formula; symmetry; case; functional; result; observed
tetragonal lead protactinium neptunium oxide (PbPa2NpO8); I-4m2; -; r2SCAN shifted to the HSE06 gap; "calculated absorption edge offset above Eg 0.70 eV; absorption threshold for vertical transitions at α = 10 μm⁻¹ 3.26 eV; direct absorption coefficient at 589 nm 0.00 per μm; ideal solar cell efficiency for a 0.5 μm thick absorber with direct absorption only 10.9 %"; -
cubic Fe-Co-Ir-Zn compound FeCoIrZn; F-43m; -; r2SCAN + SOC; "orbital moment per Fe atom (M ∥ a) 0.071 μB; orbital moment per Co atom (M ∥ a) 0.037 μB; orbital moment per Ir atom (M ∥ a) 0.021 μB; orbital moment per Zn atom (M ∥ a) 0.004 μB"; -
Pd8CuSb2; Immm; -; r2SCAN meta-GGA; "optical absorption per unit volume of a small spherical particle in water between 400 and 700 nm 19 μm²/μm³; optical absorption per unit volume of a small spherical particle in water between 700 and 1350 nm 4.5 μm²/μm³"; -
monoclinic SScSe; C2/m; 600 K; r2SCAN meta-GGA; "median free path ℓ of the phonons that carry heat 11 nm; v_median of heat-carrying phonons 2.4 km/s; median lifetime of heat-carrying phonons 5.1 ps"; -
orthorhombic cesium scandium telluride (Cs2ScTe3); Cmcm; -; r2SCAN+rVV10; "wavelength of the dip in reflectivity 570 nm; R_min at the reflectivity dip 16 %"; -
tetragonal GeMoO8Y2; I-4; -; HSE06 hybrid DFT; "calculated smallest direct band-gap energy Eg,dir 4.03 eV; bandgap calculated with spin–orbit coupling (SOC) 3.88 eV"; -
IrPSeS3; C2/m; -; r2SCAN+rVV10 shifted to the HSE06 gap; "calculated absorption edge offset above Eg 0.26 eV; absorption threshold for vertical transitions at α = 10 μm⁻¹ 2.83 eV; direct absorption coefficient at 589 nm 0.00 per μm; ideal solar cell efficiency for a 0.5 μm thick absorber with direct absorption only 10.2 %"; -
monoclinic yttrium platinum germanide (Y2PtGe); P21/m; -; r2SCAN meta-GGA; "bare intraband plasma frequency ħω_p 2.14 eV; minimum unscreened plasma energy over polarizations 0.99 eV; lowest plasmon excitation energy 14.39 eV; opaque-surface solar absorptance α_sol 48 %; T_lum (film thickness 10 nm) 27 %; width of the hyperbolic region 0.00 eV"; -
triclinic indium gallium titanium bromide (In2GaTiBr6); P-1; -; r2SCAN+U+rVV10; magnetic moment at the Ti site 0.88 μB; -
tetragonal chromium niobium vanadium oxide (CrNbVO6); P42nm; -; r2SCAN+U; "n(O 2p) per atom summed over filled states 4.9; occupied O 2p band centre relative to the VBM -3.65 eV"; -
Cs2FeGaS4; C2; -; r2SCAN+rVV10; calculated energy band gap 1.63 eV; -
trigonal sodium palladium sulfide (NaPd2S3); P-3m1; -; r2SCAN meta-GGA; effective mass of electrons 0.55 mₑ; -
rhombohedral lanthanum fluoride selenide (LaSeF); R-3m; -; AM05; effective mass of electrons 0.79 mₑ; -
silicon (Si); -; -; r2SCAN meta-GGA; "shear elastic modulus 68.5 GPa; E-modulus 166 GPa; Poisson's ratio (μ) 0.21; ρ 2.31 g cm⁻³; inverse volume compressibility 96.9 GPa; universal anisotropic index 0.22"; shear modulus = 65.97 GPa (298 K, quasi-isotropic), Young's modulus = 161 GPa (polycrystal, polysilicon), Poisson's ratio = 0.22 (diamond, single crystal), density = 2.3 g/cm³ (bulk), bulk modulus = 98 GPa (isothermal)
rhombohedral AsSc8Si3Te4; R-3m; -; r2SCAN meta-GGA; "plasma frequency ωp 2.76 eV; root mean square (RMS) electron velocity on the Fermi surface 5.68 ×10⁵ m/s; ρ0 × λ 37.2 ×10⁻¹⁶ Ω m²; ħω_p,min 2.46 eV; largest principal plasma frequency 2.89 eV; ρλ along the most favorable axis 34.6 ×10⁻¹⁶ Ω m²"; -
tetragonal aluminum hafnium nitride (AlHf4N4); I4/m; at 8 gigapascals; r2SCAN meta-GGA; lowest q = 0 optical phonon frequency ν_opt (minus sign if imaginary) 121.1 cm⁻¹; -